At the r2SCAN meta-GGA level, Al4SiO8 (C2/m, #12) shows a nearest-neighbour Si–O distance of 1.72 Å and a nearest-neighbour Al–O distance of 1.74 Å.

At the r2SCAN meta-GGA level, Ti4GeC2As (P-6m2, #187) shows a nearest-neighbour Ti–C distance of 2.14 Å, a nearest-neighbour Ti–As distance of 2.60 Å and a nearest-neighbour Ti–Ge distance of 2.74 Å.

At the r2SCAN meta-GGA level, ZnSr2GeSi2 (P63/mmc, #194) shows a nearest-neighbour Zn–Ge distance of 2.41 Å, a shortest Si–Si bond length of 2.49 Å and a nearest-neighbour Sr–Si distance of 3.20 Å.

According to r2SCAN meta-GGA, Zn4Au2Ba (Pnma, #62) has a nearest-neighbour Au–Zn distance of 2.56 Å, a shortest Zn–Zn bond length of 2.61 Å and a nearest-neighbour Ba–Au distance of 3.41 Å.